| Formula | Symmetry | Method | Result |
|---|---|---|---|
| Rb2CaF4 | I4/mmm, tetragonal | r²SCAN | unit cell volume (14 atoms) 274.3 Å³ |
| K10N3Cl | P-6m2, hexagonal | PET-OMAD-S (machine-learned potential) | conventional cell volume (Z = 1) 493.5 Å³ |
| CoAu2Cu | C2/m, monoclinic | GGA-PBEsol | unit-cell volume (Z = 2) 114.4 Å³ |
| CoCr3S6 | R3, rhombohedral | r²SCAN | volume of the unit cell (hexagonal axes, Z = 3) 489.0 Å³ |